[r²SCAN+rVV10] Sr6PtN [C2/m]: total spin moment per formula unit = 0.52 μB
[r2SCAN] In4CuRhEu2 [No. 38]: magnetic moment per formula unit = 14.2 μB
[SOGGA11] Ni2RhCr [No. 119]: magnetic moment = 0.00 μB/formula unit
[HSE06] KBi3O4I2 [Cm]: magnetic moment per formula unit = 0.00 μB